We ran r2SCAN on Mg2SnS4 (Pnma) and found that its Sn 5s orbital occupancy per atom is 1.2, its centre of gravity of the occupied Sn 5s states with respect to the top of the valence band is -8.11 eV, its Sn 5p orbital occupancy per atom is 2.0, its S 3p orbital occupancy per atom is 5.0 and its centre of gravity of the occupied S 3p states with respect to the top of the valence band is -1.83 eV.

We ran r2SCAN on Y2Ru3Pt (R-3m) and found that its Y 4d orbital occupancy per atom is 2.0, its centroid of the occupied Y 4d PDOS (EF = 0) is -2.58 eV, its Ru 4d orbital occupancy per atom is 7.3, its centroid of the occupied Ru 4d PDOS (EF = 0) is -2.55 eV, its Pt 5d orbital occupancy per atom is 8.9 and its centroid of the occupied Pt 5d PDOS (EF = 0) is -3.92 eV.